First-principles data

crystal; space group; method; result
ScCs₂O₆Cl; Fm3̄m; hybrid DFT (HSE06); unit cell volume (Z = 4) 524.0 Å³
K2TiBr4I2; C2/m; DFT (r2SCAN); "unit cell volume 629.9 Å³; number of atoms in the cell 18"
Co-Ni-Cu compound CoNi₂Cu; P3m1; EAM (force field); unit cell volume (4 atoms) 45.01 Å³
NaBeP (sodium beryllium phosphide); P6₃/mmc; DFT-PBE; "unit cell volume (6 atoms) 103.9 Å³; volume per atom 17.31 Å³"